Simulation summary

Ca6RuGa2 in P-62m, No. 189 / r²SCAN / energy above the convex hull 98 meV atom⁻¹ / cohesive energy of the solid 2.91 eV/atom / Fermi-level density of states 0.54 per eV per atom / bare linear specific-heat coefficient γb 11.52 mJ/(mol K²) / mass per unit volume 3.18 g/cm3
SrAu10Zn2 in Fmmm, No. 69 / r²SCAN / energy above the convex hull 19 meV atom⁻¹ / cohesive energy of the solid 3.29 eV/atom / Fermi-level density of states 0.27 per eV per atom / bare linear specific-heat coefficient γb 8.3 mJ/(mol K²) / mass per unit volume 14.91 g/cm3 / SOC-corrected formation energy -0.288 eV/atom
NbCrNi6 in Pmm2, No. 25 / r²SCAN / energy above the convex hull 23 meV atom⁻¹ / cohesive energy of the solid 4.85 eV/atom / Fermi-level density of states 0.69 per eV per atom / bare linear specific-heat coefficient γb 13.04 mJ/(mol K²) / mass per unit volume 8.96 g/cm3
SrRu2Ge2 in Fddd, No. 70 / PBEsol+DMFT / electronic specific-heat coefficient γ 3.065 mJ/(mol K²)